Computed values

Within r2SCAN, cubic Ta-Cr-Mn compound TaCrMn₄ (F4̄3m, cubic) is found to have a formation energy of 0.11 eV/atom. Within r²SCAN+rVV10, rhombohedral rubidium praseodymium indium bromide (RbPrIn₂Br₆) (R3, rhombohedral) is found to have a distance to the next valence band of 0.30 eV. triclinic C₁₀H₁₀Cl₂N₆O (P1̄, triclinic) was studied in r²SCAN+rVV10, where its nearest neighbours (C–Cl) equals 1.73 Å. MnNiRuZn (P4mm) was studied in r2SCAN, where its volume equals 12.6 Å³/atom. Within r2SCAN, monoclinic ordered In₀.₅Al₀.₅Cl₂ (P2₁/c, monoclinic) is found to have a hole self-trapping energy of 1.31 eV and a depth of the self-trapped hole's level of 2.93 eV. Within HSE06, tetragonal Pt-Au-Zn compound PtAu₂Zn (P4/mmm, tetragonal) is found to have a calculated band gap of 0.00 eV. Within r2SCAN, orthorhombic Ba-In-Al compound BaInAl (Pnma, orthorhombic) is found to have a mean Bader basin volume (Ba) of 29.2 Å³, a mean Bader basin volume (In) of 34.7 Å³ and a mean Bader basin volume (Al) of 25.8 Å³. Within revTPSS, monoclinic ordered MnSe₀.₅Te₀.₅ (Cm, monoclinic) (remark: doubtful: it includes the strain energy of another functional's geometry) is found to have a formation energy of -0.28 eV/atom. monoclinic Na-Zn-Pb-Sn compound Na₂ZnPbSn₄ (Cc, monoclinic) was studied in r2SCAN, where its net magnetic moment equals 0.00 μB/atom. AgTa2F12 (P-1) was studied in r²SCAN+rVV10 shifted to the HSE06 gap, where its refractive index at 589 nm (at 40° from c) equals 1.54, its refractive index at 589 nm (at 13° from b) equals 1.63 and its refractive index at 589 nm (at 50° from a) equals 1.64. glassy Ta₀.₅₂Ba₀.₁₉La₀.₁₇Ge₀.₁₂Ox was studied in r²SCAN+rVV10 (remark: a learned potential made the glass), where its harmonic heat capacity (100 K) equals 0.148 J/(g K), its harmonic heat capacity (150 K) equals 0.207 J/(g K), its harmonic heat capacity (200 K) equals 0.251 J/(g K), its harmonic heat capacity (250 K) equals 0.284 J/(g K), its harmonic heat capacity (300 K) equals 0.308 J/(g K) and its harmonic heat capacity (400 K) equals 0.341 J/(g K). Within PBEsol+SOC, rhombohedral ScOF (R3̄m, rhombohedral) is found to have a calculated band gap of 4.40 eV. Within r2SCAN, the (101̄1) surface of rhombohedral titanium iron nickel antimonide (Ti₂FeNiSb₂) (R3m, rhombohedral) (top layer Sb, then Ti and Ni) is found to have a work function of 4.60 eV. Within r²SCAN+rVV10, monoclinic barium tantalum nitride (Ba₂TaN₃) (C2/c, monoclinic) is found to have a volume of 19.9 Å³/atom. rhombohedral potassium chromium plutonium sulfide (K₄CrPu₃S₈) (R3̄m, rhombohedral) was studied in r²SCAN+rVV10, where its distance to the next valence band of its spin equals 0.00 eV and its distance to the valence top of the other spin equals 1.69 eV. monoclinic H₂TeAsF₅ (P2₁, monoclinic) was studied in mBEEF (remark: doubtful: it includes the strain energy of another functional's geometry), where its formation energy equals -1.52 eV/atom.